Simulation summary

## Au2ZnSiS4 [I-4]
r²SCAN results
unit-cell volume: 326.2 Å³
number of formula units Z: 2
volume per atom: 20.39 Å³

## Ti2NbGe2 [P4/mbm]
BEEF-vdW results
volume of the conventional unit cell (10 atoms): 163.5 Å³

## HfScCo [Ima2]
r²SCAN results
volume of the unit cell (Z = 4): 216.5 Å³
volume per atom: 18.04 Å³

## Ca2SnSiP4 [I-4]
SOGGA11 results
remark: doubtful: it relaxed to a cell whose proportions differ from the given one's by over 8%
unit cell volume (16 atoms): 376.2 Å³

## spinel ZnFe2O4 [Fd-3m]
r2SCAN+D3 results
volume of the conventional unit cell (Z = 8): 593.6 Å³

## TlS [R3m]
r²SCAN results
unit cell volume (hexagonal axes, Z = 6): 303.8 Å³

## fcc Ir
r²SCAN results
cell volume V: 56.80 Å³
number of atoms in the cell: 4
volume per atom: 14.20 Å³

## SrNi3ZnAl [P2/m]
BLYP results
unit cell volume: 99.71 Å³
number of atoms in the cell: 6